Calculated properties

Ni2Ta6C3S6 [C2/m]
functional: r2SCAN+rVV10
atomic volume: 14.5 Å^3/atom